LiSc2Ir (space group Fm-3m) | DFT-r2SCAN | unit cell volume (16 atoms) 277.0 Å³
V5NiSi2 (space group P-4m2) | DFT-PBEsol | unit cell volume 97.79 Å³ | number of atoms in the cell 8 | volume per atom 12.22 Å³
V5P4 (space group No. 87) | DFT-r2SCAN | unit cell volume (Z = 2) 254.2 Å³
CsRbPbSnCl6 (space group No. 10) | PET-OMat-S (machine-learned potential) | unit cell volume (10 atoms) 353.4 Å³ | volume per atom 35.34 Å³